Computed values

Formula  Space group  Functional  Remark  Result
PtSi2  P21/c  r²SCAN  -  total magnetic moment 0.00 μB per formula unit
Ba2Pd3Zn14  R-3m  r²SCAN  -  net magnetisation 0.00 μB per formula unit
B2 CoFe  Pm-3m, #221  r²SCAN  -  net moment 4.82 μB/formula unit
MnPS3  C2/m  rev-vdW-DF2  -  magnetic moment per formula unit 0.00 μB
ilmenite-type NaNbO3  R-3  r²SCAN  -  net moment per formula unit 0.00 μB
BaSrCo₂O₆  P-6m2, #187  r2SCAN+U  -  net magnetic moment 2.0 μB per formula unit
CuSnF6  P-1  AM05  doubtful; other calculations of this phase find no net moment  net magnetic moment per f.u. 1.00 Bohr magnetons
ZrVO₄  Pc, #7  PBEsol+SOC  another spin order may be lower  net magnetic moment 1.00 μB per formula unit